First-principles data

Formula, Space group, Functional, Result
molybdenum phosphide (MoP), "Fm-3m, no. 225", PBEsol, conventional cell volume (Z = 4) 117.9 Å³
Ta4Pt5Pd, P4/mmm, HSE06, unit cell volume (10 atoms) 158.7 Å³; volume per atom 15.87 Å³
B₂NP, "P-4m2, no. 115", r2SCAN, volume of the unit cell (Z = 2) 68.84 Å³
Ga₂Ca₅N₄, "Cmce, no. 64", r2SCAN, unit cell volume 767.4 Å³; number of formula units Z 4